First-principles data

## Zn5TeS4 (R3m), start: HSE06
G0W0@HSE06 (with r2SCAN's spin-orbit coupling added) results
smallest direct quasiparticle gap from G0W0 on top of HSE06, including SOC: 1.45 eV
minimum direct gap minus fundamental gap (G0W0 on HSE06, with spin-orbit coupling): 0.00 eV